First-principles data

Fe₂NiRh [#221]; r2SCAN; unit-cell volume 199.7 Å³; number of formula units Z 4